First-principles data

crystal & space group & system & method & remark & result \\
\hline
Rb2IrBr5Cl & I4mm & - & r2SCAN+rVV10 & - & V/N 29.6 Å³ per atom \\
DyPt2Ge2 & P4/nmm & - & r2SCAN meta-GGA & - & Im ε_inter at ħω = 3 eV 10; Im ε_inter at ħω = 5 eV 8.0 \\
Zn4Mg2S5Se & Pmm2 & - & MACE-MPA-0 (machine-learned potential) & - & min. optical phonon freq. at Γ (imag. as negative) -78.24 cm^-1 \\
Co2Li11O8 & Pmm2 & - & r2SCAN+U & - & E_f -1.87 eV per atom \\
amorphous Si81Ca19 oxynitride with 14% N & - & - & r2SCAN+rVV10 & a learned potential made the glass & harmonic phonon specific heat at 500 K 0.940 kJ/(kg K); harmonic phonon specific heat at 600 K 0.999 kJ/(kg K) \\
TaLaBa2O6 & C2/m & +1% uniaxial strain along [100] & MS-B86bl & - & calculated bandgap 3.87 eV \\
Co(0001)/monolayer BiOCl junction & - & - & r2SCAN+rVV10 with HSE06 band edges & this method failed a lab check: a barrier's change between two contacts, against spectra & p-type Schottky barrier height 3.823 eV \\
SrCs5 & Cmmm & - & r2SCAN meta-GGA & - & μ_0M_s 0.004 T; spin polarization at the Fermi level 10 % \\
AlSc3O6 & R-3 & - & r2SCAN meta-GGA & - & Wulff shape elongation 1; flatness of the crystal's equilibrium form 1.01; E_f of a 5 nm nanoparticle -3.584 eV per atom \\
V3W3B8 & Pmm2 & - & r2SCAN meta-GGA & - & V/N 9.1 Å³ per atom \\
Mg2Pd5Pt5 & C2/m & - & r2SCAN meta-GGA & - & plasma energy 4.33 eV; rms band velocity at the Fermi level 3.38 ×10⁵ m/s; ρ·λ 10.4 ×10⁻¹⁶ Ω m²; smallest intraband plasma frequency 2.76 eV; ω_p,max 4.93 eV; ρλ product along the best axis 8.30 ×10⁻¹⁶ Ω m² \\
Co2ScSb & Fm-3m & - & r2SCAN + SOC & - & m_orb(Sc) for M ∥ a -0.004 Bohr magnetons; m_orb(Co) for M ∥ a 0.041 Bohr magnetons \\
PuAgRbBr6 & P-31c & - & r2SCAN+U & - & μ_0M_s 0.13 T \\
SnCrSeF2 & P4/mmm & - & r2SCAN meta-GGA & - & optical reflectivity R at 450 nm 47 %; optical reflectivity R at 550 nm 49 %; optical reflectivity R at 633 nm 48 %; optical reflectivity R at 650 nm 48 % \\
Al3Cu4Ag & P3m1 & - & MACE-MPA-0 (machine-learned potential) & - & min. optical phonon freq. at Γ (imag. as negative) 37.77 cm^-1 \\
CaRb2Se2O8 & R-3m & - & DFT (PBEsol) & - & V/N 15.5 Å³ per atom \\